r2SCAN predicts that BaMg$_{2}$Pd (Cmcm) has a minimum Mg–Pd interatomic distance of 2.78 angstrom and a minimum Ba–Pd interatomic distance of 3.24 angstrom.

r2SCAN gives RhCu$_{11}$ (C2/m) a nearest-neighbour spacing d(Cu–Cu) of 2.50 angstrom and a minimum Rh–Cu interatomic distance of 2.55 angstrom.

r2SCAN gives Ca$_{2}$Pt$_{3}$Ga$_{4}$Sn (P-4m2) a minimum Pt–Ga interatomic distance of 2.45 angstrom, a minimum Ga–Sn interatomic distance of 2.69 angstrom and a minimum Ca–Ga interatomic distance of 3.22 angstrom.

r2SCAN+rVV10 predicts that Ba$_{2}$PtSb$_{3}$ (Fmmm) has a minimum Pt–Sb interatomic distance of 2.57 angstrom and a minimum Ba–Sb interatomic distance of 3.49 angstrom.

r2SCAN predicts that TlNbTeO$_{6}$ (Ima2) has a minimum Nb–O interatomic distance of 1.82 angstrom, a minimum Te–O interatomic distance of 1.90 angstrom and a minimum Tl–O interatomic distance of 2.85 angstrom.

r2SCAN+U gives Li$_{4}$Ni$_{5}$Co$_{3}$O$_{16}$ (Cm) a minimum Li–O interatomic distance of 1.74 angstrom, a minimum Ni–O interatomic distance of 1.85 angstrom and a minimum Co–O interatomic distance of 1.86 angstrom.

r2SCAN+rVV10 gives RbNa$_{2}$Ge$_{2}$Br$_{7}$ (Imm2) a minimum Ge–Br interatomic distance of 2.51 angstrom, a minimum Na–Br interatomic distance of 2.81 angstrom and a minimum Rb–Br interatomic distance of 3.80 angstrom.

r2SCAN+rVV10 gives TaNb2Te2Se4 (P3m1) a minimum Nb–Se interatomic distance of 2.62 angstrom and a minimum Ta–Te interatomic distance of 2.77 angstrom.

r2SCAN+U predicts that K$_{2}$CoO$_{3}$ (Cmcm) has a minimum Co–O interatomic distance of 1.78 angstrom and a minimum K–O interatomic distance of 2.69 angstrom.

r2SCAN predicts that LiAc$_{3}$B$_{2}$O$_{8}$ (P-3m1) has a minimum B–O interatomic distance of 1.45 angstrom, a minimum Li–O interatomic distance of 2.14 angstrom and a minimum Ac–O interatomic distance of 2.38 angstrom.

r2SCAN gives CaFeN$_{3}$ (Cmcm) a nearest-neighbour spacing d(N–N) of 1.22 angstrom, a minimum Fe–N interatomic distance of 1.81 angstrom and a minimum Ca–N interatomic distance of 2.49 angstrom.

r2SCAN gives Ba$_{2}$Zn$_{2}$As$_{2}$O (C2/m) a minimum Zn–O interatomic distance of 2.07 angstrom, a minimum Zn–As interatomic distance of 2.48 angstrom and a minimum Ba–O interatomic distance of 2.81 angstrom.